Within DFT (r2SCAN), Ag₆MgY₂ (space group #12) is found to have a width of the energy range where the principal components of Re ε differ in sign of 0.00 eV and a mean ε2 over 800–2500 nm (interband only, no Drude term) of 31.
Within DFT (r2SCAN), Cu₃Ni (space group #65) is found to have a width of the energy range where the principal components of Re ε differ in sign of 0.00 eV and a mean ε2 over 800–2500 nm (interband only, no Drude term) of 38.
Within DFT (r2SCAN), Pt₂Y₃ (space group #127) is found to have a width of the energy range where the principal components of Re ε differ in sign of 0.00 eV and a mean ε2 over 800–2500 nm (interband only, no Drude term) of 48.
Within DFT (r2SCAN), Ca₂MgZn₆ (space group #164) is found to have a width of the energy range where the principal components of Re ε differ in sign of 0.00 eV and a mean ε2 over 800–2500 nm (interband only, no Drude term) of 66.
Ga₂Ni₃Pt (space group #65) was studied in DFT (r2SCAN), where its width of the energy range where the principal components of Re ε differ in sign equals 0.00 eV and its mean ε2 over 800–2500 nm (interband only, no Drude term) equals 45.
Within DFT (r2SCAN), Al₄Ga₃Zn (space group #44) is found to have a width of the energy range where the principal components of Re ε differ in sign of 0.00 eV and a mean ε2 over 800–2500 nm (interband only, no Drude term) of 100.
Within DFT (r2SCAN), AlInLaY (space group #99) is found to have a width of the energy range where the principal components of Re ε differ in sign of 0.00 eV and a mean ε2 over 800–2500 nm (interband only, no Drude term) of 33.
Pd₃ScSn₂ (space group #65) was studied in DFT (r2SCAN), where its width of the energy range where the principal components of Re ε differ in sign equals 0.00 eV and its mean ε2 over 800–2500 nm (interband only, no Drude term) equals 42.